Computed values

Calculations on UAmO4 (R-3m) with r2SCAN+U yield an electron effective mass in the ab plane of 3.2 m0 and an electron effective mass along c of 12 m0.

Calculations on rhombohedral ordered Mg0.2Cd0.2Zn0.6S (R3m, rhombohedral) with DFT (LDA) yield a volume per atom of 20 Å³ per atom.